First-principles data

NaTa7W6Bi2 in P4/mmm by r²SCAN → total moment μ_tot 0.00 μB per formula unit
Ge1 Li1 in P42/mmc, tetragonal by r²SCAN → total magnetic moment 0.00 μB/formula unit
Au4 La3 Si4 in Immm, orthorhombic by r²SCAN → total magnetization per formula unit 0.00 Bohr magnetons
Cr1 Mn1 Te2 in R3m, rhombohedral by GGA-PBE (remark: another spin order may be lower) → total spin moment per formula unit 9.0 μB
Al3 Ir1 Ti2 in P63/mmc, hexagonal by r²SCAN → total magnetic moment 2.33 μB/formula unit
Co4 Mn1 Ni3 in P-4m2, tetragonal by r²SCAN (remark: another spin order may be lower) → total magnetic moment per formula unit 12.63 μB
Pd1 Rh1 in P-3m1, trigonal by r²SCAN → magnetic moment 1.7 μB per formula unit
Au2 Cd1 Pr1 in Fm-3m, cubic by GGA-PBEsol (remark: not the ground state) → total spin moment 2.31 μB/formula unit
MgLa3Ce3Sn in P-4m2 by GGA-PBEsol (remark: another spin order may be lower) → total spin moment per formula unit 2.38 μB
F6 Fe1 K2 Mg1 in C2/m, monoclinic by RPBE (remark: another spin order may be lower) → total magnetic moment 4.0 μB per formula unit
Ho6CoSb2 in P-62m by r²SCAN (remark: 4f moments left out) → net magnetic moment 3.26 μB per formula unit
Mg2ZnN2 in P3m1 by r²SCAN → magnetic moment 0.00 μB/formula unit